Calculated properties

Crystal & Symmetry & Method & Remark & Magnetic moment [μB per formula unit] \\
\hline
Rb$_{7}$Mn$_{8}$F$_{23}$ & Amm2 & r2SCAN+U & - & 0.00 \\
ScAlO3 & R3c & GGA-PBEsol & - & 0.00 \\
Ca$_{3}$Ta$_{2}$O$_{8}$ & P$\bar{1}$ & HSE & - & 0.00 \\
Co$_{2}$Al$_{2}$S$_{5}$ & P2/c & r2SCAN+rVV10 & - & 0.00 \\
CaSnO3 & Cmcm & r²SCAN & - & 0.00 \\
Mg$_{2}$NiGaO$_{6}$ & R3 & SCAN & another spin order may be lower & 1.02 \\
Fe(OH)F$_{2}$ & I4$_{1}$22 & r2SCAN+U & - & 0.00 \\
YRu$_{2}$Si$_{2}$ & I4/mmm & GGA-PBE & - & 0.00 \\